## YNiGa (space group Pnma)
r2SCAN results
colour CIELAB (L*): 77
colour CIELAB (a*): 3
colour CIELAB (b*): 7
colour CIELAB (C*): 7

## ordered Sn0.75Ge0.25Te (space group P4/mmm, #123)
r2SCAN+rVV10 results
colour CIELAB (L*): 89
colour CIELAB (a*): 4
colour CIELAB (b*): -1
colour CIELAB (C*): 4

## Co1 Ni1 V1 Zn1 (space group F-43m, #216)
r2SCAN results
colour CIELAB (L*): 80
colour CIELAB (a*): 2
colour CIELAB (b*): -6
colour CIELAB (C*): 6

## Ga1 Ir1 Y2 (space group P4/mmm, #123)
r2SCAN results
colour CIELAB (L*): 74
colour CIELAB (a*): 0.00
colour CIELAB (b*): 0.00
colour CIELAB (C*): 0.00

## Ce1 N6 Pm2 Pr3 (space group C2/m, #12)
r2SCAN results
colour CIELAB (L*): 59
colour CIELAB (a*): -3
colour CIELAB (b*): -2
colour CIELAB (C*): 4

## Heusler Ni2TiIn
r2SCAN results
colour CIELAB (L*): 75
colour CIELAB (a*): 7
colour CIELAB (b*): -5
colour CIELAB (C*): 9

## Ge1 H1 Ti2 (space group I4/mcm, #140)
r2SCAN results
colour CIELAB (L*): 77
colour CIELAB (a*): -2
colour CIELAB (b*): 1
colour CIELAB (C*): 2

## Pd1 Sn1 Y1 (space group Pnma, #62)
r2SCAN results
colour CIELAB (L*): 72
colour CIELAB (a*): 4
colour CIELAB (b*): 6
colour CIELAB (C*): 7

## As1 Ga1 Sb1 Sr2 (space group P2_1/m, #11)
r2SCAN+rVV10 results
colour CIELAB (L*): 62
colour CIELAB (a*): -2
colour CIELAB (b*): -6
colour CIELAB (C*): 7

## B1 S3 Te4 Y8 (space group R-3m, #166)
r2SCAN+rVV10 results
colour CIELAB (L*): 61
colour CIELAB (a*): 9
colour CIELAB (b*): 5
colour CIELAB (C*): 10

## C6 Mn23 (space group Fm-3m, #225)
r2SCAN results
colour CIELAB (L*): 79
colour CIELAB (a*): -1
colour CIELAB (b*): 2
colour CIELAB (C*): 2

## Ga2 In1 Mg8 (space group C2/m, #12)
r2SCAN results
colour CIELAB (L*): 91
colour CIELAB (a*): -1
colour CIELAB (b*): -2
colour CIELAB (C*): 2

## Ag2 La1 Zn10 (space group Fmmm, #69)
r2SCAN results
colour CIELAB (L*): 88
colour CIELAB (a*): -3
colour CIELAB (b*): 3
colour CIELAB (C*): 5

## Ge3 In3 La2 (space group Pmmm, #47)
r2SCAN results
colour CIELAB (L*): 87
colour CIELAB (a*): -1
colour CIELAB (b*): 4
colour CIELAB (C*): 5

## Al1 Pt4 Sc2 Si3 (space group P-4m2, #115)
r2SCAN results
colour CIELAB (L*): 73
colour CIELAB (a*): 3
colour CIELAB (b*): 3
colour CIELAB (C*): 4

## Cu2 Ga2 Hf1 Pd2 Zr1 (space group P-4m2, #115)
r2SCAN results
colour CIELAB (L*): 73
colour CIELAB (a*): 5
colour CIELAB (b*): 4
colour CIELAB (C*): 6

## YAgCuTe3 (space group P21/m)
r2SCAN+rVV10 results
colour CIELAB (L*): 63
colour CIELAB (a*): 1
colour CIELAB (b*): -4
colour CIELAB (C*): 4

## Cu4 La1 Ni2 (space group I4/mmm, #139)
r2SCAN results
colour CIELAB (L*): 78
colour CIELAB (a*): 0.00
colour CIELAB (b*): 3
colour CIELAB (C*): 3

## Au1 Nb2 Ni9 (space group P4/mmm, #123)
r2SCAN results
colour CIELAB (L*): 84
colour CIELAB (a*): 1
colour CIELAB (b*): -1
colour CIELAB (C*): 2

## Hf1 Mo1 N2 (space group Pnma, #62)
r2SCAN results
colour CIELAB (L*): 72
colour CIELAB (a*): -2
colour CIELAB (b*): -3
colour CIELAB (C*): 3

## Sr4Pt3Zn (space group Pmm2)
r2SCAN results
colour CIELAB (L*): 73
colour CIELAB (a*): -3
colour CIELAB (b*): 1
colour CIELAB (C*): 3

## Hf6 Ni1 Sn2 (space group P-62m, #189)
r2SCAN results
colour CIELAB (L*): 76
colour CIELAB (a*): 0.00
colour CIELAB (b*): 5
colour CIELAB (C*): 5

## MoNi9Si2 (space group P4/mmm)
r2SCAN results
colour CIELAB (L*): 84
colour CIELAB (a*): -1
colour CIELAB (b*): 4
colour CIELAB (C*): 4

## C2 Hf3 N2 Nb1 (space group R-3m, #166)
r2SCAN results
colour CIELAB (L*): 79
colour CIELAB (a*): 14
colour CIELAB (b*): 48
colour CIELAB (C*): 50

## Bi1 In9 Mg2 (space group P4/mmm, #123)
r2SCAN results
colour CIELAB (L*): 95
colour CIELAB (a*): -1
colour CIELAB (b*): 0.00
colour CIELAB (C*): 1

## B1 Ce1 Co4 (space group P6/mmm, #191)
r2SCAN results
colour CIELAB (L*): 81
colour CIELAB (a*): 0.00
colour CIELAB (b*): 1
colour CIELAB (C*): 1

## In3 Rh7 (space group C2/m, #12)
r2SCAN results
colour CIELAB (L*): 84
colour CIELAB (a*): 3
colour CIELAB (b*): -1
colour CIELAB (C*): 3

## In3 La2 Pt4 Sn1 (space group P-4m2, #115)
r2SCAN results
colour CIELAB (L*): 78
colour CIELAB (a*): -1
colour CIELAB (b*): 13
colour CIELAB (C*): 13

## Al2 I1 La2 (space group P6_3/mmc, #194)
r2SCAN+rVV10 results
colour CIELAB (L*): 72
colour CIELAB (a*): 2
colour CIELAB (b*): 4
colour CIELAB (C*): 5

## Co1 Ga2 Nb6 (space group P-62m, #189)
r2SCAN results
colour CIELAB (L*): 80
colour CIELAB (a*): 0.00
colour CIELAB (b*): 3
colour CIELAB (C*): 3

## Pt2ZnSi2 (space group C2/m)
r2SCAN results
colour CIELAB (L*): 76
colour CIELAB (a*): -3
colour CIELAB (b*): 3
colour CIELAB (C*): 5

## La2Cu3AuAl4 (space group P-4m2)
r2SCAN results
colour CIELAB (L*): 77
colour CIELAB (a*): -1
colour CIELAB (b*): 0.00
colour CIELAB (C*): 1